Simulation summary

VNiK2Se4 (space group Fddd, orthorhombic) was studied in r2SCAN+rVV10 shifted to the HSE06 gap, where its computed onset above band gap equals 0.26 eV, its onset of direct absorption at 10 per μm equals 1.86 eV, its direct absorption at 589 nm equals 20 per μm and its efficiency of an ideal solar cell 0.5 μm thick by direct absorption equals 21.8 %.

Within r²SCAN, Al5Na17O16 (space group Cm, monoclinic) is found to have an elastic constant (C46) of -0.6 GPa.

PtBa2P3 (space group P21/c, monoclinic) was studied in HSE06, where its computed band gap with spin-orbit coupling equals 0.00 eV.

Within r2SCAN+rVV10, Zr2SnO6 (space group P-1) is found to have a net moment of 0.0 μB per atom.